r2SCAN+U predicts that W6Hf3Si10O35 (C2, #5) has a crystallographic density Dx of 6.32 g/cm³ and a formation energy ΔEcp relative to the most competing phases of 133 meV atom⁻¹.